First-principles data

| Formula | Symmetry | Theory | Result |
|---|---|---|---|
| F6 Li1 Mg1 Ni1 | P-31c, no. 163 | PBE+U | cell volume (Z = 2) 191.0 Å³ |
| Cu11 Ru1 | C2/m, no. 12 | r2SCAN | cell volume V 280.3 Å³; number of atoms in the cell 24 |